Within DFT-LDA, Ga$_{2}$TeS (space group R$\bar{3}$m) is found to have a unit cell volume (hexagonal axes) of 249.7 Å³ and a number of formula units Z of 3. Ag5S3 (space group P1) was studied in r2SCAN+rVV10, where its unit cell volume equals 311.0 Å³, its number of formula units Z equals 2 and its volume per atom equals 19.44 Å³. Ga$_{6}$IrCa (space group P4/mmm) was studied in r²SCAN, where its conventional cell volume (8 atoms) equals 149.1 Å³. Al$_{5}$PtNi$_{2}$Co$_{2}$ (space group P2/m) was studied in SG4, where its unit cell volume equals 120.8 Å³ and its number of atoms in the cell equals 10. Within optB88-vdW, antimony trifluoride (space group Ama2) is found to have a cell volume of 255.7 Å³ and a number of atoms in the cell of 16. Within PET-OMat-S (machine-learned potential), C15 Pt$_{2}$Ca (space group Fd$\bar{3}$m) is found to have a unit cell volume (24 atoms) of 457.7 Å³. TiLa$_{3}$O$_{6}$ (space group Pm) was studied in MACE-MPA-0 (machine-learned potential), where its unit cell volume equals 154.1 Å³ and its number of atoms in the cell equals 10. Mn2Co3In (space group Cmmm) was studied in GGA-PBEsol, where its volume of the unit cell (12 atoms) equals 146.4 Å³.